DFT results

* trigonal KLiSO4: r2SCAN (remark: signs depend on the cell's orientation) d33 coefficient for second-harmonic generation 0.73 pm/V, d31 coefficient for second-harmonic generation -0.47 pm/V, d11 coefficient for second-harmonic generation 0.41 pm/V
* Pb3GeO5 [P21]: r2SCAN (remark: signs depend on the cell's orientation) d22 coefficient for second-harmonic generation -2.70 pm/V, d14 coefficient for second-harmonic generation 1.07 pm/V, d23 coefficient for second-harmonic generation 0.48 pm/V, d16 coefficient for second-harmonic generation 0.11 pm/V
* CuBe2GaS4 [I-42m]: r2SCAN (remark: signs depend on the cell's orientation) d14 coefficient for second-harmonic generation 1.63 pm/V
* MgHg2Te3 [Cmc21]: r2SCAN (remark: signs depend on the cell's orientation) d33 coefficient for second-harmonic generation 162 pm/V, d32 coefficient for second-harmonic generation -71.0 pm/V, d31 coefficient for second-harmonic generation -65.2 pm/V
* Sr3GeO5 [I4cm]: r2SCAN (remark: signs depend on the cell's orientation) d33 coefficient for second-harmonic generation 0.95 pm/V, d31 coefficient for second-harmonic generation -0.43 pm/V
* CaZnOSe [P63mc]: r2SCAN (remark: signs depend on the cell's orientation) d33 coefficient for second-harmonic generation -6.44 pm/V, d31 coefficient for second-harmonic generation -2.17 pm/V
* alpha-Bi(SeO3)Cl: r2SCAN (remark: signs depend on the cell's orientation) d14 coefficient for second-harmonic generation -1.86 pm/V
* PdP2S6 [C2]: r2SCAN (remark: signs depend on the cell's orientation) d16 coefficient for second-harmonic generation 199 pm/V, d22 coefficient for second-harmonic generation -177 pm/V, d23 coefficient for second-harmonic generation 18.4 pm/V, d14 coefficient for second-harmonic generation 1.72 pm/V
* MgIn2Te4 [P-42m]: r2SCAN (remark: signs depend on the cell's orientation) d14 coefficient for second-harmonic generation 69.7 pm/V
* Zn2SnS4 [I-42m]: r2SCAN (remark: signs depend on the cell's orientation) d14 coefficient for second-harmonic generation -22.9 pm/V
* BaCaAuSb [F-43m]: r2SCAN (remark: signs depend on the cell's orientation) d14 coefficient for second-harmonic generation -134 pm/V